GdPt4In [No. 216] was studied in DFT-PBE, where its largest atomic moment equals 6.92 μB, its magnetisation equals 0.00 T, its size of the spin polarisation at Fermi level equals 0.0 % and its lead of parallel spins over the best other order equals -2 meV per magnetic atom. Li2NiMnO4 [No. 119] was studied in r²SCAN+U, where its largest atomic moment equals 3.04 μB, its magnetisation equals 0.86 T, its size of the spin polarisation at Fermi level equals 100 % and its lead of parallel spins over the best other order equals 5 meV per magnetic atom.